Formula  Space group  Theory  Rms displacement at 298 K (As, c) [Å]  Rms displacement at 298 K (As, perpendicular to c) [Å]
BeCdSi2As4  I-4  DFT (r2SCAN)  0.084  0.084